Simulation summary

1. SrCaPd₂O₆ (strontium calcium palladium oxide) in Amm2: MS2 unit cell volume (20 atoms) 235.6 Å³, volume per atom 11.78 Å³
2. LiHg2TlS4 in I-42m: DFT-r2SCAN unit cell volume (Z = 2) 400.9 Å³
3. GeSc₂Te₄ in I4̄m2: DFT-PBEsol unit cell volume (Z = 2) 391.1 Å³, volume per atom 27.94 Å³
4. MgCN₂ in R3̄m: PET-OMat-S (machine-learned potential) unit cell volume (hexagonal axes, Z = 3) 134.4 Å³